Computed values

* Cs2SrSnI6 (space group P21/c): r2SCAN meta-GGA heat of formation -1.48 eV per atom
* Pd5Ti (space group Cmmm): mBEEF heat of formation -0.54 eV per atom
* Mo2NbO8 (space group P21/m): r²SCAN+rVV10 heat of formation -2.35 eV per atom
* TaCrBiO6 (space group Cmm2): r²SCAN+U heat of formation -2.25 eV per atom
* HgFrI3 (space group C2/m): r²SCAN+rVV10 heat of formation -0.91 eV per atom
* Sn4AuNi2 (space group R-3m): PET-OMat-S (machine-learned potential) heat of formation -0.22 eV per atom
* Pd2BaO4 (space group P21/m): HSE06 hybrid DFT (remark: doubtful: two programs disagree under PBEsol) heat of formation -1.14 eV per atom
* RuLaKH6 (space group F-43m): r2SCAN meta-GGA heat of formation -0.55 eV per atom